Calculated properties

compound  space group  theory  electron mobility μ$_{n}$ in the solar cell [cm2/V·s]  hole drift mobility in the PV cell [cm2/V·s]
orthorhombic Cl19 Li1 Nb6  Pmma  AMSET (on r2SCAN's bands)  1.1  1.3
BeGeAs2  I-42d  AMSET (on r2SCAN's bands)  681.9  583.2
BiAsTeSe2  R3m  AMSET (on r2SCAN's bands)  192.5  17.4